DFT results

spinel CuFeCr4S8
functional: r²SCAN
C11: 149 GPa
C12: 68.1 GPa
C44: 50.4 GPa

CdAs2O6 (10-11) on SnS2 (0001)
functional: r2SCAN+rVV10
ideal work of separation: 0.307 J/m^2
shortest interfacial contact distance: 2.87 Å
interface dipole Δ: 0.364 eV

Ta2O2(SO4)3 [Pna2_1, #33]
functional: r2SCAN shifted to the HSE06 gap
refractive index n along [100] at λ = 589 nm: 1.73
refractive index for 589 nm light polarised parallel to the b-axis: 1.71
index of refraction for c-polarized light (589 nm): 1.83

Hf2TiPd4As4 [Pm, #6]
functional: HSE06 + SOC
undoped conductivity σ divided by scattering time τ at 300 K: 14 ×10¹⁸ per Ω m s
undoped conductivity σ divided by scattering time τ at 600 K: 16 ×10¹⁸ per Ω m s
undoped conductivity σ divided by scattering time τ at 900 K: 19 ×10¹⁸ per Ω m s

YbPd2Ge2 [I4/mmm, #139]
functional: r²SCAN
ε′(633 nm): -6.6
imaginary part of the relative permittivity at 633 nm: 10

SrFeF4 [I4/mcm]
functional: HSE06
calculated lowest direct bandgap: 4.41 eV

La3YSe6 [P3m1]
functional: HSE06
lowest ω_opt(Γ) (< 0 if imaginary): 43.93 cm⁻¹

Bi2Ge2Te5 [R3m]
functional: r2SCAN+rVV10 and r2SCAN
remark: signs depend on the cell's orientation
piezoelectric constant e15: -0.01 C/m²
piezoelectric constant e22: -0.60 C/m²
piezoelectric constant e31: 0.07 C/m²
piezoelectric constant e33: -0.74 C/m²

LiCdGaF6 [P-31c]
functional: r²SCAN
modulus of rigidity (G): 33.9 GPa
Young's modulus E: 89.2 GPa
Poisson's coefficient ν: 0.31
ρ_calc: 4.75 g/cc
B: 79.9 GPa
universal elastic anisotropy index: 0.86

ScAgAlSn [Pmmm]
functional: HSE06
lowest ω_opt(Γ) (< 0 if imaginary): 64.69 cm⁻¹

Nb2VC2 [C2/m, #12]
functional: r²SCAN
imaginary part of the interband dielectric function at 0.5 eV: 57
imaginary part of the interband dielectric function at 0.75 eV: 38
imaginary part of the interband dielectric function at 1 eV: 35
imaginary part of the interband dielectric function at 1.25 eV: 32
imaginary part of the interband dielectric function at 1.5 eV: 25
imaginary part of the interband dielectric function at 2 eV: 20

Ca2HfTaAs4 [P2/m, #10]
functional: r²SCAN
unscreened free-carrier plasma energy ħω_p: 3.49 eV
unscreened plasma energy (minimum over polarisation directions): 2.30 eV
lowest bulk plasmon energy: 17.39 eV
solar energy absorption of an opaque layer: 59 %
luminous transmittance of a 10 nm thick film: 44 %
width of the hyperbolic frequency range: 0.00 eV

SrV2F6 [P-31m, #162]
functional: GW (G0W0@r2SCAN)
calculated bandgap energy: 4.7 eV

Y6SnBi2Te3 [C2/m, #12]
functional: r2SCAN+rVV10
unscreened free-carrier plasma energy ħω_p: 3.78 eV
lowest bulk plasmon energy: 15.32 eV
solar energy absorption of an opaque layer: 62 %
luminous transmittance of a 10 nm thick film: 41 %
width of the hyperbolic frequency range: 0.00 eV
absorptive part ε2 of the interband dielectric function averaged from 800 to 2500 nm: 3.0

Fm-3m SrF2(110) on Pnma SrY2O4(001), fit 2
functional: r2SCAN+rVV10
ideal work of separation: 0.902 J/m^2
shortest interfacial contact distance: 2.28 Å
interface dipole Δ: -1.40 eV

Ta3Mo [Immm], (010) surface, 6.9 Å film
functional: TASK
WF: 4.5 eV